DFT results

- Mn4Fe6O15 [C2/c]: r²SCAN+U conventional cell volume 1018 Å³, number of atoms in the cell 100, volume per atom 10.18 Å³
- Cd3Zn7Al4Se15 [P1]: DFT-r2SCAN volume of the conventional unit cell 717.5 Å³, number of atoms in the cell 29
- Cd3Se2S [Imm2]: Stillinger-Weber (force field) cell volume 320.4 Å³, number of atoms in the cell 12
- Mg3Zr2O7 [Cmc21]: rigid-ion Morse (force field) volume of the conventional unit cell 556.8 Å³, number of atoms in the cell 48
- RuCu4 [R-3m]: MACE-MPA-0 (machine-learned potential) unit cell volume (hexagonal axes) 187.6 Å³, number of formula units Z 3
- MgZn4Se2Te3 [R3m]: DFT-r2SCAN unit-cell volume (hexagonal axes) 812.5 Å³, number of formula units Z 3
- Ti2GaN [P63/mmc]: DFT-r2SCAN volume of the conventional unit cell (Z = 2) 103.2 Å³
- Cu3SbS4 [P-43m]: DFT-HSE06 unit-cell volume 156.8 Å³, number of atoms in the cell 8, volume per atom 19.60 Å³
- calcite-type FeBO3 [R-3c]: BLYP volume of the conventional unit cell (hexagonal axes) 283.5 Å³, number of formula units Z 6, volume per atom 9.450 Å³
- Cs4Au2PBi [Amm2]: r²SCAN+rVV10 volume of the unit cell 616.4 Å³, number of atoms in the cell 16
- Mg3Pt4Ga4 [Immm]: DFT-r2SCAN unit-cell volume 368.9 Å³, number of atoms in the cell 22, volume per atom 16.77 Å³
- RbKAu2SeS [Amm2]: DFT (LDA) volume of the unit cell (12 atoms) 325.3 Å³
- YLu3Cu4C4 [Pmm2]: DFT-PBEsol unit cell volume 176.2 Å³, number of atoms in the cell 12, volume per atom 14.68 Å³
- Rb2K6Hg3O [C2/m]: DFT-r2SCAN conventional cell volume 1110 Å³, number of atoms in the cell 24
- SnSi2O6 [C2]: MACE-MPA-0+D3(BJ) (machine-learned potential) cell volume V 253.5 Å³, number of formula units Z 2
- Ag8Zn3In2 [P2/m]: DFT-r2SCAN unit cell volume (Z = 1) 232.7 Å³
- polar orthorhombic ZrO2: DFT-PBEsol cell volume 134.6 Å³, number of atoms in the cell 12
- GaPdMn2N [P4/mmm]: rSCAN (remark: not the ground state; doubtful: it relaxed to a cell whose proportions differ from the given one's by over 8%) unit cell volume (Z = 1) 66.09 Å³
- AlBiTaNbO8 [P2]: WC unit cell volume 142.7 Å³, number of atoms in the cell 12, volume per atom 11.89 Å³
- Cs2SrPbCl6 [P4/mmm]: DFT-PBE cell volume V 376.2 Å³, number of formula units Z 1
- PbMgSnHgTe4 [P2/m]: r²SCAN+SOC cell volume V 244.1 Å³, number of atoms in the cell 8
- ordered ZnTe0.2Se0.8 [Immm]: DFT-PBEsol cell volume V 384.0 Å³, number of atoms in the cell 20, volume per atom 19.20 Å³
- ScRh3In2 [P-3m1]: DFT-r2SCAN unit-cell volume (6 atoms) 98.28 Å³
- TlNiScF6 [P312]: DFT-r2SCAN cell volume V (9 atoms) 151.5 Å³